[r²SCAN+rVV10] gallium(010) on top of anti-CdI2-structured tantalum hemicarbide (01−11) (remark: this method failed its lab check): work of interfacial separation per unit area = 2.59 J m-2, W_ad (capped at 2γ_metal) = 2.59 J m-2, equilibrium contact angle = 16 deg
[HSE06] Ti3VC2Si2 [P3m1]: softest optical mode frequency at q = 0 (negative if unstable) = 126.2 cm⁻¹
[r²SCAN+rVV10] Bi2Sn2Te5 [P-3m1], at a temperature of 300 K: lattice thermal conductivity along the a axis = 1.3 W m⁻¹ K⁻¹, lattice contribution to the b-axis thermal conductivity = 1.3 W m⁻¹ K⁻¹
[r2SCAN] La2Pd2Al [C2/c], (11-1) slab: workfunction = 3.05 eV
[HSE06] Sc5AsTe5 [C2/m]: calculated band-gap energy (incl. SOC) = 0.00 eV
[MACE-MPA-0 (machine-learned potential)] ScZr3O [Pm-3m]: bulk modulus = 106 GPa
[r²SCAN+U] Y2TiVO6 [P21/c], (111) slab, top layer 3 O, then O: μ_loc (topmost V atoms) = 2.01 Bohr magnetons
[r2SCAN] Zn4SnS6 [C222]: ρ_calc = 4.04 g/cm³, energy above the lowest-energy combination of other phases = 29 meV/atom, cohesive energy per atom = 3.26 eV per atom
[r²SCAN+U] Fr2WF6 [I4/mmm]: E_VBM − E_VBM(opposite spin) = 3.58 eV, spin splitting between the conduction band edges = 1.01 eV
[DD-RSH-CAM] La2MoO6 [I41/acd], interstitial hydrogen (H(i)): (+1/0) donor level above the valence band = 4.03 eV, donor ionization energy (+1/0) = 1.12 eV, acceptor ionization energy (0/−1) = 4.65 eV, (0/−1) acceptor level below the conduction band = 0.49 eV
[r2SCAN] Y2Hf2O5Se2 [I4/mmm]: E_f = -3.32 eV per atom
[HSE06] CdF2·2H2O [I-4m2]: calculated energy gap = 5.61 eV
[r2SCAN] ZrZnInGa [Pmmm] (remark: metallic, and in good metals electrons carry most of the heat): ratio of bulk to shear moduli (K/G) = 1.65, speed of longitudinal sound waves = 4.87 km s⁻¹, transverse acoustic velocity = 2.82 km s⁻¹, mean acoustic wave velocity = 3.13 km s⁻¹, Debye temperature (Θ_D) = 354 K, κ_ph,min = 0.84 W m⁻¹ K⁻¹
[r2SCAN] BaCr6S8 [R-3]: abs(C_Q) for Cr = 6.84 MHz, highest Cr NQR frequency = 3.74 MHz
[r2SCAN] Mn2Co4Zn2C [I4/mmm]: E_f = -0.02 eV per atom
[N12] CFN [I4mm]: calculated lowest direct band-gap energy E_dir = 6.412 eV